Simulation summary

compound, symmetry, functional, result
PdPtAuIn, F-43m, DFT-r2SCAN, Pd-4d N(E_F) per eV per Pd atom 0.29; Pt-5d N(E_F) per eV per Pt atom 0.33; Au-5d N(E_F) per eV per Au atom 0.10; In-5s N(E_F) per eV per In atom 0.068; In-5p N(E_F) per eV per In atom 0.40
NbV2Au2, I4/mmm, DFT-r2SCAN, Nb-4d N(E_F) per eV per Nb atom 0.71; V-3d N(E_F) per eV per V atom 0.72; Au-5d N(E_F) per eV per Au atom 0.085
Ca2Pd4AuAs3, P-4m2, DFT-r2SCAN, Ca-3d N(E_F) per eV per Ca atom 0.34; Pd-4d N(E_F) per eV per Pd atom 0.48; Au-5d N(E_F) per eV per Au atom 0.18; As-4s N(E_F) per eV per As atom 0.071; As-4p N(E_F) per eV per As atom 0.74
Y8ZnTe4Se3, R-3m, r²SCAN+rVV10, Y-4d N(E_F) per eV per Y atom 0.76; Zn-3d N(E_F) per eV per Zn atom 0.020; Te-5s N(E_F) per eV per Te atom 0.005; Te-5p N(E_F) per eV per Te atom 0.12; Se-4p N(E_F) per eV per Se atom 0.056
AlAuTm, Pnma, DFT-r2SCAN, Tm-5d N(E_F) per eV per Tm atom 0.73; Au-5d N(E_F) per eV per Au atom 0.076; Al-3p N(E_F) per eV per Al atom 0.38
SnGa₂La₂, Cmcm, DFT-r2SCAN, La-5d N(E_F) per eV per La atom 0.56; La-4f N(E_F) per eV per La atom 0.047; Ga-4s N(E_F) per eV per Ga atom 0.010; Ga-4p N(E_F) per eV per Ga atom 0.19; Sn-5s N(E_F) per eV per Sn atom 0.005; Sn-5p N(E_F) per eV per Sn atom 0.097
Cu₂Ni₃Co, P3̄m1, DFT-r2SCAN, Co-3d N(E_F) per eV per Co atom 1.37; Ni-3d N(E_F) per eV per Ni atom 1.12; Cu-3d N(E_F) per eV per Cu atom 0.16
NiCu₃Se₄, P4̄3m, DFT-r2SCAN, Cu-3d N(E_F) per eV per Cu atom 0.52; Ni-3d N(E_F) per eV per Ni atom 1.04; Se-4p N(E_F) per eV per Se atom 0.85
Cu₂Y₆C, P2₁/c, DFT-r2SCAN, Y-4d N(E_F) per eV per Y atom 1.21; Cu-3d N(E_F) per eV per Cu atom 0.097; C-2p N(E_F) per eV per C atom 0.21
Y6AgGa2, Immm, DFT-r2SCAN, Y-4d N(E_F) per eV per Y atom 0.60; Ag-4d N(E_F) per eV per Ag atom 0.084; Ga-4s N(E_F) per eV per Ga atom 0.017; Ga-4p N(E_F) per eV per Ga atom 0.25
Pt₃La₃Ge, C2/m, DFT-r2SCAN, La-5d N(E_F) per eV per La atom 0.83; La-4f N(E_F) per eV per La atom 0.10; Pt-5d N(E_F) per eV per Pt atom 0.21; Ge-4s N(E_F) per eV per Ge atom 0.057; Ge-4p N(E_F) per eV per Ge atom 0.77
Ni₃ScAs₂, C2/m, DFT-r2SCAN, Sc-3d N(E_F) per eV per Sc atom 0.56; Ni-3d N(E_F) per eV per Ni atom 0.61; As-4s N(E_F) per eV per As atom 0.018; As-4p N(E_F) per eV per As atom 0.28